CaEuSi₂N₄ in No. 82
functional: r2SCAN
conventional cell volume: 199.5 Å³
number of formula units Z: 2

SiSn in No. 187
functional: PBEsol
unit cell volume: 107.4 Å³
number of atoms in the cell: 4

Pb₅STe₄ in No. 139
functional: PET-MAD-S 1.6 (machine-learned potential)
conventional cell volume: 670.6 Å³
number of atoms in the cell: 20

Y7H2O7F5 in P-1
functional: r2SCAN
unit cell volume: 546.8 Å³
number of atoms in the cell: 42

InGaSe₃ in No. 160
functional: PET-OMat-S+D3(BJ) (machine-learned potential)
unit cell volume (hexagonal axes): 380.9 Å³
number of atoms in the cell: 15

Sr₂AgAuPd₂Si₄ in No. 21
functional: PBEsol
unit-cell volume: 374.1 Å³
number of atoms in the cell: 20

Ti₅Pt₃ in No. 115
functional: HSE06
unit cell volume (Z = 1): 123.9 Å³

SrPbTi₂O₆ in No. 38
functional: MACE-MPA-0 (machine-learned potential)
volume of the conventional unit cell (Z = 2): 253.9 Å³
volume per atom: 12.70 Å³

CsRbNaScF₆ in No. 129
functional: PET-MAD-S 1.6 (machine-learned potential)
volume of the conventional unit cell: 327.7 Å³
number of atoms in the cell: 20

Ge₂SiC₂ in No. 12
functional: PBEsol
unit cell volume: 267.7 Å³
number of formula units Z: 4
volume per atom: 13.38 Å³

RuNiCu₉Al in No. 156
functional: PBEsol
unit cell volume (Z = 1): 141.1 Å³
volume per atom: 11.76 Å³

zinc-blende GaP in F-43m
functional: PBE
cell volume (8 atoms): 166.9 Å³
volume per atom: 20.86 Å³

TaW₃Mo in No. 42
functional: EAM (force field)
unit cell volume: 323.4 Å³
number of formula units Z: 4

Li₄SnS₄ in No. 121
functional: HSE06
unit cell volume (Z = 2): 392.2 Å³
volume per atom: 21.79 Å³

Eu₅Nb₄VO₂₀ in No. 88
functional: r2SCAN
unit cell volume (120 atoms): 1536 Å³

CaIrAg in No. 74
functional: PET-OMAD-S (machine-learned potential)
volume of the conventional unit cell: 225.6 Å³
number of atoms in the cell: 12

TiGe in P213
functional: r2SCAN
unit-cell volume (Z = 4): 130.3 Å³
volume per atom: 16.29 Å³

SnSiO4 in C2
functional: PBE
conventional cell volume: 467.1 Å³
number of formula units Z: 4

HgF₂ in No. 225
functional: PBEsol
cell volume (Z = 4): 170.8 Å³
volume per atom: 14.24 Å³

Ca₄ZnO₅ in No. 79
functional: rigid-ion Morse (force field)
cell volume V: 256.9 Å³
number of atoms in the cell: 20
volume per atom: 12.85 Å³

Sr₃CaTi₄O₁₂ in No. 123
functional: HSE06
unit cell volume: 234.0 Å³
number of formula units Z: 1

K₂PuCl₆ in No. 12
functional: PET-OMat-S (machine-learned potential)
unit cell volume (Z = 2): 610.2 Å³

Sr₄BaO₅ in No. 87
functional: r2SCAN
conventional cell volume (20 atoms): 361.6 Å³

K₄ZnNiSe₄ in No. 12
functional: HSE06
conventional cell volume: 545.7 Å³
number of atoms in the cell: 20
volume per atom: 27.28 Å³

B₃Nb₃N₈ in No. 174
functional: PBEsol
cell volume: 154.5 Å³
number of formula units Z: 1

Sc₆GeTe₅ in No. 12
functional: r2SCAN
volume of the unit cell: 597.6 Å³
number of atoms in the cell: 24
volume per atom: 24.90 Å³

Al₃Ge in No. 221
functional: r2SCAN+D3(BJ)
unit cell volume (Z = 1): 64.75 Å³
volume per atom: 16.19 Å³

BiScSe₃ in No. 11
functional: r2SCANh
unit cell volume: 280.7 Å³
number of formula units Z: 2

MgYCu₄ in No. 216
functional: r2SCAN+SOC
unit cell volume (Z = 4): 368.3 Å³

HfV₃N₄ in No. 65
functional: PBEsol
unit cell volume: 148.0 Å³
number of formula units Z: 2

Au₄GeSb₃ in No. 221
functional: r2SCAN
cell volume (8 atoms): 178.9 Å³

Ba₂SrHf₃O₉ in No. 65
functional: SevenNet-0 (machine-learned potential)
volume of the conventional unit cell (Z = 2): 438.6 Å³
volume per atom: 14.62 Å³